DFT results

[r2SCAN] NaPbCu2Br6 (space group C2/c): Neel temperature = 24 K, mean field temperature = 148 K, Curie Weiss temperature = 147 K
[r²SCAN+U] ZnFeSnO₄ (space group Imma): distance to the next valence band of its spin = 0.00 eV
[r2SCAN] Rb2ZnNp3O12 (space group C2/m): formation energy = -2.56 eV/atom
[r2SCAN] La₃IrIn₃Si₂ (space group P6̄2m): bulk modulus = 81 GPa
[HSE06] Li₂Fe(HPO₄)(PO₄) (space group P2₁): theoretical least direct gap = 3.95 eV
[r2SCAN] PbNp2O8 (space group C2/m): mean Bader basin volume (Pb) = 23.2 Å³, mean Bader basin volume (Np) = 13.8 Å³, mean Bader basin volume (O) = 15.6 Å³
[r2SCAN] Ni₄Cu (space group I4/m): reflectance (450 nm) = 65 %, reflectance (550 nm) = 69 %, reflectance (633 nm) = 71 %, reflectance (650 nm) = 71 %
[r2SCAN] Ca₄SmO(BO₃)₃ (space group Cm): elastic constant (C46) = 0.7 GPa
[r²SCAN+rVV10] Ag (110) grown on CuAlTe₂ (110) (remark: this method failed a lab check: work of separation): work of separation = 1.00 J/m²
[r2SCAN] YAsO3 (space group R3m), at 300 K: lattice thermal conductivity (a) = 8.7 W/(m K), lattice thermal conductivity (b) = 8.7 W/(m K), lattice thermal conductivity (c) = 6.2 W/(m K)
[r2SCAN] Ho₄Si₂O₇S₃ (space group I4₁/amd) (remark: 4f levels left out): energy above hull = 0.0 meV/atom, density = 6.73 g/cm³; vs expt.: density 6.659 g/cm³ (tetragonal, from X-ray lattice parameters)
[r2SCAN] TiNi₄Au (space group F4̄3m): states at Fermi level with spin-orbit coupling = 0.62 per eV per atom
[r2SCAN] Mg₂NbPd₃ (space group P4/mmm): absorption of a small sphere in water (400 to 700 nm) = 19 μm²/μm³, absorption of a small sphere in water (700 to 1350 nm) = 4.2 μm²/μm³
[r²SCAN+U] LiLa2FeO6 (space group R-3): elastic constant (C11) = 190 GPa, elastic constant (C12) = 87.1 GPa, elastic constant (C13) = 86.5 GPa, elastic constant (C33) = 268 GPa, elastic constant (C44) = 80.8 GPa, elastic constant (C14) = 9.4 GPa
[rev-vdW-DF2] SeOI₂ (space group P2₁/m), fixed SOI₂ cell: mean distance to the nearest neighbour = 2.233 Å, mean distance from the Se site to its first shell of neighbours = 1.648 Å
[vdW-DF2] NbPdSi (space group Pnma), Co dopant on a Pd site (Co_Pd), 1/8 substitution (remark: doubtful: it includes the strain energy of another functional's geometry): substitution energy = -0.14 eV
[r²SCAN+rVV10] ordered Rb₁.₅Na₀.₅AuSb (space group Pm): energy above hull = 27 meV/atom, cohesive energy = 2.64 eV/atom, density = 5.62 g/cm³, formation energy with spin-orbit coupling = -0.525 eV/atom
[r²SCAN+rVV10] In₅I₅Br (space group C2/m): states at Fermi level with spin-orbit coupling = 0.26 per eV per atom
[r2SCAN] MoGe₂ (space group Pnma), Sn at infinite dilution (remark: it replaces Ge; with a chemical potential of -0.14 eV for the replaced atom): heat of solution from its element = 0.47 eV
[r²SCAN+rVV10] NbIr₃ (110) grown on Ca₃SiO (100): shortest distance across = 2.35 Å, interface dipole = 2.94 eV
[r²SCAN with HSE06 band edges] chalcopyrite-type ZnGeP₂, Fe dopant on a Zn site (Fe_Zn): emission width at 300 K (hole capture at charge -1) = 0.22 eV
[r²SCAN+rVV10] AgHg₂ScSe₃S (space group Cm): mean electron effective mass = 0.24 m_e
[r2SCAN] Sc₃GaS₆ (space group Cmc2₁): switching barrier upper bound = 152 meV/atom, polar well depth upper bound = 123 meV/atom, ideal switching field upper bound = 272 MV/cm, non-polar reference's energy above the crystal = 123 meV/atom
[r²SCAN+rVV10] C₁₃H₁₂O₅ (space group P2₁): energy above hull = 240 meV/atom, cohesive energy = 5.06 eV/atom, density = 1.48 g/cm³